DFT results

C16H16S8 [P21/c] by r2SCAN+rVV10 => E above hull 331 meV per atom, cohesion energy 4.43 eV/atom, volumetric mass density 1.50 g cm⁻³
Ga5N2As3 [R3m], at 12 GPa by SOGGA => lowest ω_opt(Γ) (< 0 if imaginary) 23.56 1/cm